## Al3 Cu8 Ni1 [C2], Li substitutional on Cu (site 5 of 5), 1 of 32 replaced
vdW-DF2 results
remark: doubtful: it includes the strain energy of another functional's geometry
substitutional energy: -0.33 eV

## 1T-platinum diselenide, Bi substitutional on Pt, 1 of 9 replaced
DFT-LDA results
remark: doubtful: it includes the strain energy of another functional's geometry
substitutional energy: 1.31 eV

## ordered InP₀.₂₅As₀.₂₅Sb₀.₅ [P4̄m2], Sn substitutional on Sb, 1 of 8 replaced
DFT-LDA results
remark: doubtful: it includes the strain energy of another functional's geometry
substitutional energy: 0.69 eV

## Cs1 Te3 Y1 Zn1 [Cmcm], Bi substitutional on Y, 1 of 6 replaced
DFT (r2SCAN) results
substitutional energy: 3.86 eV

## As1 S2 Sb2 [C2/m], Na substitutional on Sb (5-fold site), 1 of 12 replaced
vdW-DF2 results
remark: doubtful: it includes the strain energy of another functional's geometry
substitutional energy: -1.12 eV

## Co3 Ru1 Si8 [Fmmm], Au substitutional on Co (site 2 of 2), 1 of 6 replaced
DFT (r2SCAN) results
substitutional energy: 1.36 eV

## BaB2GeO6 [R-3], Ga substituting for Ge, 1 in 7
DFT (r2SCAN) results
substitutional energy: 1.60 eV

## Cu2 Mg3 Y3 Zn1 [P31m], Fe substitutional on Cu, 1 of 6 replaced
MACE-MPA-0 (machine-learned potential) results
substitutional energy: 0.94 eV

## Pd1 Rh7 [Fm3̄m], Li substitutional on Pd, 1 of 4 replaced
DFT (r2SCAN) results
substitutional energy: -0.66 eV

## C15 TaCo₂, Pt substitutional on Ta, 1 of 8 replaced
DFT (r2SCAN) results
substitutional energy: -1.13 eV

## Cs2PdTe2 [Pbam], Ga substituting for Pd, 1 in 8
PET-OMAD-S (machine-learned potential) results
substitutional energy: 0.68 eV

## Na5 O6 Pu1 [C2/m], F substitutional on O (site 1 of 2), 1 of 18 replaced
DFT (r2SCAN) results
remark: doubtful: it includes the strain energy of another functional's geometry
substitutional energy: -1.99 eV

## Ge5 Mo3 Si3 V1 [Pm], Al substitutional on Ge (site 1 of 5), 1 of 10 replaced
DFT (r2SCAN) results
substitutional energy: 0.07 eV

## In1 Ir2 Zr1 [P4/mmm], Hf substitutional on Zr, 1 of 8 replaced
DFT (PBEsol) results
substitutional energy: -0.10 eV

## Mo3ReSe8 [Imm2], P substituting for Se (site 4 of 4), 1 in 16
DFT (r2SCAN) results
remark: doubtful: it includes the strain energy of another functional's geometry
substitutional energy: -0.14 eV

## Mg1 Ni4 Ti1 [F4̄3m], Cu substitutional on Ni, 1 of 16 replaced
optB88-vdW results
remark: doubtful: it includes the strain energy of another functional's geometry
substitutional energy: 0.48 eV

## Li1 Rb1 Te1 [P4/nmm], Cs substitutional on Rb, 1 of 16 replaced
SevenNet-l3i5 (machine-learned potential) results
substitutional energy: 0.02 eV

## wadsleyite (Mg2SiO4) [Imma], In substituting for Mg (site 1 of 3), 1 in 8
DFT (r2SCAN) results
substitutional energy: 6.18 eV

## In1 Si1 Te3 [P3̄1m], Mo substitutional on Te, 1 of 18 replaced
rVV10 results
substitutional energy: 3.08 eV

## Ba4 O10 Ru3 [Cmce], Bi substitutional on Ru (site 1 of 2), 1 of 6 replaced
DFT (PBEsol) results
remark: doubtful
substitutional energy: 1.68 eV

## Au1 Pd8 Sn6 [R3̄], Pt substitutional on Pd (12-fold site), 1 of 16 replaced
DFT (r2SCAN) results
substitutional energy: 0.21 eV

## C5 Ta1 W1 Zr3 [R3m], vanadium substitutional on Zr (site 3 of 3), 1 of 12 replaced
r²SCAN+SOC results
remark: doubtful: it includes the strain energy of another functional's geometry
substitutional energy: 1.34 eV

## Co7 Ge6 Ti4 [Im3̄m], Ga substitutional on Co (6-fold site), 1 of 14 replaced
DFT (PBEsol) results
substitutional energy: 3.33 eV

## zinc thiogallate [P4̄2m], P substitutional on S, 1 of 16 replaced
DFT (PBEsol) results
substitutional energy: 2.03 eV